Simulation summary

- HoNiBi (space group F-43m), holes: hybrid DFT (HSE06) largest ratio of power factor to scattering time at 300 K 8.2 ×10¹⁰ W/(m K² s), largest ratio of power factor to scattering time at 600 K 21 ×10¹⁰ W/(m K² s), largest ratio of power factor to scattering time at 900 K 36 ×10¹⁰ W/(m K² s)
- AlBN2 (space group P3m1), at 6 GPa: DFT (r2SCAN) volume change -2.196 %
- S9Sb8 (space group R-3m): SevenNet-l3i5+D3(BJ) (machine-learned potential) C44 32.29 GPa, Poisson's ratio (Voigt–Reuss–Hill average) 0.325
- Sn2VZr8 (space group Immm): DFT (r2SCAN) d(log moment)/d(log volume) 2.82, hydrostatic bulk modulus 97.0 GPa
- HKNaSb (space group P3m1): HISS lowest optical phonon frequency at Γ (imaginary shown as negative) 53.17 cm^-1
- Ti5S8 (space group C2/m): DFT (r2SCAN) incompressibility 73 GPa
- AgCu7 (space group Cmmm): DFT (r2SCAN) electronic density of states at the Fermi level N(E_F) 0.30 per eV per atom
- BaK2Pb2Te4 (space group C2/m): hybrid DFT (HSE06) calculated electronic band gap 1.17 eV
- Se6TeTi2 (space group C2/m), valence-band holes: r2SCAN with spin–orbit coupling (remark: The undoped crystal's own electrons and holes change the coefficient by 10 μV/K or more up to 10¹⁹ per cm³ at 300 K, up to 10²⁰ at 600 K and up to 10²⁰ at 900 K, and the second set's often at heavier doping and lower temperature too. Those values hang on the gap, and on giving electrons and holes the same relaxation time. r2SCAN usually makes a gap too narrow. HSE06 gives these bands a gap of 0.38 eV) peak thermoelectric power factor per relaxation time at 600 K for a thermopower magnitude of 100 μV/K or more 9.4 ×10¹⁰ W/(m K² s), peak thermoelectric power factor per relaxation time at 900 K for a thermopower magnitude of 100 μV/K or more 19 ×10¹⁰ W/(m K² s)
- C19H17ClO (space group P21): r2SCAN+rVV10 magnitude of e²qQ/h at the Cl site 68.4 MHz, highest nuclear quadrupole resonance frequency of chlorine 34.3 MHz
- AuFe2NNi (space group P4/mmm): DFT (r2SCAN) N-site V_zz 1.04 ×10²¹ V/m², quadrupole asymmetry parameter for nitrogen 0.46, magnitude of e²qQ/h at the N site 0.514 MHz, highest nuclear quadrupole resonance frequency of nitrogen 0.444 MHz
- monoclinic Ba2BiO6Ta (111), top layer O, then O and O: DFT (r2SCAN) bulk CBM minus lowest unoccupied surface-state energy 0.17 eV, scalar surface stress ½ Tr f (positive if tensile) 0.5 N/m
- Na3Er2BiTe6 (space group C2/m): r2SCAN+rVV10 shifted to the HSE06 gap long-wavelength refractive index 2.85, high-frequency relative permittivity 8.13, index of refraction at 589 nm 3.26, birefringence Δn at long wavelengths 0.207, double refraction for 589 nm light 0.347, threshold energy for direct absorption of 1 per micrometer 2.81 eV
- Ir2Si (space group Fm-3m): PET-OMat-S (machine-learned potential) incompressibility 254 GPa
- Ta2C (space group Pnma), (100) surface, ending in Ta over C: DFT (r2SCAN) work function φ 3.70 eV
- Heusler-type trimanganese silicide: PBE0 formation enthalpy -0.03 eV/atom; vs measured: formation enthalpy -137 kJ/mol (298 K)
- Y3AgSnS7 (space group P63): DFT (r2SCAN) electron eff. mass (ab plane) 1.5 m_0, electron effective mass along [001] 0.39 m_0
- Sb3Sc4Te (space group Cmmm), neutral B interstitial, 32-atom cell, from the pure elements: DFT-PBEsol defect formation enthalpy ΔH_f 2.24 eV
- F6K3Sm (space group P21/c): hybrid DFT (HSE06) (remark: 4f levels left out) calculated direct band gap 8.67 eV
- Mn2TiO6 (space group C2/m): r2SCAN+U+rVV10 formation enthalpy -2.21 eV/atom
- Ag2As2Ba (space group I4/mmm): DFT (r2SCAN) d_NN(As–As) 2.60 Å, distance between the nearest silver and arsenic atoms 2.74 Å, distance between the nearest barium and arsenic atoms 3.49 Å
- I6InNa2Pu (space group R3): r2SCAN+rVV10 volume per atom 40.6 Å^3/atom
- GaLa8Sb5 (space group I-4): r2SCAN+rVV10 Ga 4p electron count per atom (filled states) 2.2, occupied Ga 4p band center relative to the Fermi level -0.95 eV, Sb 5s electron count per atom (filled states) 1.5, occupied Sb 5s band center relative to the Fermi level -9.29 eV, Sb 5p electron count per atom (filled states) 3.6, occupied Sb 5p band center relative to the Fermi level -2.57 eV
- BeN4Si2Zn (space group I-4), n-type conduction: HSE06 with spin–orbit coupling thermopower at 600 K for a doping level of 1e+18 cm⁻³ -475 μV K⁻¹, thermopower at 600 K for a doping level of 1e+19 cm⁻³ -280 μV K⁻¹, thermopower at 600 K for a doping level of 1e+20 cm⁻³ -110 μV K⁻¹
- Ag3AlSr2Zn4 (space group P-4m2): DFT (r2SCAN) reflectance at 450 nm 67 %, reflectance at 550 nm 77 %, reflectance at 633 nm 77 %, reflectance at 650 nm 76 %
- CuGaOS (space group P21/c), Fe substitutional on Cu: r2SCAN with HSE06 band edges full width at half maximum of the emission band at 300 K for hole capture at charge 0 0.25 eV
- In2Pt3Sc2 (space group C2/m): DFT (r2SCAN) Sc 3d electron count per atom (filled states) 1.7, occupied Sc 3d band center relative to the Fermi level -2.55 eV, Pt 5d electron count per atom (filled states) 9.0, occupied Pt 5d band center relative to the Fermi level -3.57 eV, In 5s electron count per atom (filled states) 1.2, occupied In 5s band center relative to the Fermi level -6.09 eV
- gamma-N3Nb4 (space group I4/mmm): DFT (r2SCAN) electrical resistivity of a square nanowire 8 nm wide at 300 K (r2SCAN, with any SOC correction) 45.6 μΩ·cm, Drude relaxation time at 300 K (r2SCAN, with any spin-orbit correction) 4.5 fs, phonon-limited resistivity at 77 K from the Ziman formula (r2SCAN, including any spin-orbit correction) 5.20 μΩ·cm, plasma frequency (r2SCAN, with any SOC correction) 5.51 eV, (1/ρ)(dρ/dT) of the phonon-limited resistivity at 300 K in r2SCAN with any SOC correction 0.383 % per K, maximum-to-minimum directional resistivity ratio 1.29
- GeRuTm (001) (space group Pnma), top layer Tm, then Ge: DFT (r2SCAN) scalar surface stress ½ Tr f (positive if tensile) 2.2 N/m
- BIr6Zr2 (space group Fm-3m): DFT (r2SCAN) formation enthalpy -0.89 eV/atom
- ordered CdS0.25Se0.5Te0.25 (space group P-4m2): DFT (r2SCAN) average electron effective mass 0.10 m_0
- HfNb2Zn (space group P4/mmm): DFT (r2SCAN) bare intraband plasma frequency ħω_p 4.45 eV, lowest-energy plasmon 18.02 eV, plasmonic figure of merit −ε′/ε″ at 633 nm 0.12, solar absorptance of an opaque sample 37 %, T_lum (film thickness 10 nm) 19 %, width of the energy range where the principal components of Re ε differ in sign 0.00 eV